First-principles data

Calculations on NaSnAs (sodium tin arsenide) (space group No. 160) with RPA@r2SCAN yield an E_form of -0.4 eV per atom. With r2SCAN meta-GGA, we obtain for Th₅GeAs₄ (space group No. 71) a net magnetic moment μ of 0.0 μB per atom. Calculations on LiScNpS4 (space group Imma) with HSE06 hybrid DFT yield a calculated electronic band gap of 2.5 eV. With r2SCAN meta-GGA, we obtain for terbium(III) telluride (space group No. 70) a r2SCAN-BTE phonon thermal conductivity at room temperature, maximised over all directions of 2.30 W/mK. Calculations on SrGaSbO (space group No. 186) (T = 600 K) with r2SCAN meta-GGA yield a lattice thermal conductivity κL of an individual 100 nm crystallite along the a axis of 2.9 W/mK, a κL ∥ b (within one 100 nm grain) of 2.9 W/mK and a κL along c in a single 100 nm grain of 1.2 W/mK. With r2SCAN meta-GGA, we obtain for MnRu2Ga3 (space group P4/mmm) a density ρ of 9.36 g/cm^3, an energy relative to competing phases of 61 meV atom⁻¹, a cohesive energy per atom of 4.38 eV per atom and a DOS at the Fermi level of 0.27 per eV per atom. With r2SCAN meta-GGA, we obtain for La₂Ni₄AgAs₃ (lanthanum nickel silver arsenide) (space group No. 115) an E_form of -0.8 eV per atom. With HSE06 hybrid DFT, we obtain for hole carriers in Ho₂O₂Se (space group No. 164) a max. power factor/τ (T = 300 K) of 15 ×10¹⁰ W/(m K² s), a max. power factor/τ (T = 600 K) of 32 ×10¹⁰ W/(m K² s) and a max. power factor/τ (T = 900 K) of 47 ×10¹⁰ W/(m K² s). With r2SCAN meta-GGA, we obtain for silver carbonate (space group No. 11) (5 GPa) a lowest Γ-point phonon frequency excluding acoustic modes (imaginary reported as negative) of 21.10 cm-1. With PBEsol+DMFT at 600 K with a fixed double counting, paramagnetic, we obtain for CoPd₆Te (cobalt palladium telluride) (space group No. 225) (double counting: fixed, bands: pbesol, kelvin: 600) a paramagnetic DMFT band gap of 0.0 eV, a maximum persistent local moment μ_loc (one Cartesian component, paramagnetic DMFT) of 2.00 μB and a largest unscreened (instantaneous) local moment along one axis within DMFT of 2.04 μB. Calculations on Ca₂Cu₄As₃P (space group No. 115) with r2SCAN meta-GGA yield a Vzz(Ca) of 0.79 ×10²¹ V/m², a calcium electric field gradient (EFG) asymmetry parameter of 0.03, a Ca quadrupolar coupling constant CQ (absolute value) of 0.780 MHz, a max. NQR freq. (Ca) of 0.167 MHz, a Vzz(P) of -7.53 ×10²¹ V/m² and a phosphorus electric field gradient (EFG) asymmetry parameter of 0.00. Calculations on EuNH (space group No. 62) with r2SCAN meta-GGA yield a N–H nearest-neighbor distance of 1.04 Å and a Eu–N nearest-neighbor distance of 2.50 Å. With r2SCAN meta-GGA, we obtain for the (11-20) facet of Ba₃Sc₂HfO₉ (barium scandium hafnium oxide) (space group No. 164) (top layer half a plane of O, then Ba₃Sc₂HfO₃) a half the trace of the surface stress tensor (tensile positive) of -0.2 N/m. With HSE06+D3, we obtain for HfZrSe4I4 (space group P1) a volume per atom of 33 Å³/atom. Calculations on amorphous Si₀.₈Zn₀.₁₂P₀.₀₈O₁.₉₂ with r2SCAN+rVV10 (remark: a learned potential made the glass; the cells have voids) yield an average Born effective charge of O of -1.59 e, an average Born effective charge of P of 3.39 e, an average Born effective charge of Si of 3.21 e and an average Born effective charge of Zn of 1.88 e. With r2SCAN+rVV10 shifted to the HSE06 gap, we obtain for C₁₀H₁₀Cl₂N₂O₄ (space group No. 14) a direct absorption onset at α = 1 μm⁻¹ of 4.34 eV, a calculated onset energy in excess of the band gap Eg of 0.16 eV, a direct absorption onset at α = 10 μm⁻¹ of 4.36 eV, a direct-transition absorption coefficient α(589 nm) of 0.00 per μm and an ideal solar conversion efficiency of a 0.5 micron thick PV cell without phonon-assisted absorption of 0.0 %.